{"formula": "cubic spinel ZnGa2O4", "case": "carriers: electrons", "xc": "a thermal average over PBEsol's bands (fitted to HSE06's)", "electrons' conductivity mass on HSE06's bands [mₑ]": 0.285}
{"formula": "Al2 Be1 N4 Si1", "sg": "#121", "case": "carriers: electrons", "xc": "a thermal average over PBEsol's bands (fitted to HSE06's)", "electrons' conductivity mass on HSE06's bands [mₑ]": 0.369}